Computed values

Calculations on MgYRh₂Si₂ in P-3m1, no. 164 with PBEsol yield a unit cell volume of 98.56 Å³, a number of atoms in the cell of 6 and a volume per atom of 16.43 Å³.

With HSEsol, we obtain for EuTiO3 in Pm-3m a unit cell volume of 57.60 Å³ and a number of formula units Z of 1.

With SevenNet-0 (machine-learned potential), we obtain for Ag3Cu3Sn2 in Pm a unit cell volume of 135.8 Å³, a number of formula units Z of 1 and a volume per atom of 16.97 Å³.

With r2SCAN, we obtain for Sr₂Ca₂Bi₂Se in I4/mmm, no. 139 a unit cell volume (14 atoms) of 503.8 Å³ and a volume per atom of 35.99 Å³.

Calculations on Ba₂CrSbO₆ in Fm-3m, no. 225 with PBEsol+U yield a unit cell volume of 521.4 Å³ and a number of atoms in the cell of 40.

Calculations on CaCu5-type LaCu₅ with CHGNet 0.3.0 (machine-learned potential) yield a unit cell volume of 94.54 Å³ and a number of atoms in the cell of 6.

Calculations on KTlI2 in R3m with WC yield a unit cell volume (hexagonal axes) of 497.8 Å³ and a number of formula units Z of 3.

With r2SCAN+D3(BJ), we obtain for Sb₃AlSe₂S₂Te₂ in Cm, no. 8 a unit cell volume (20 atoms) of 552.7 Å³.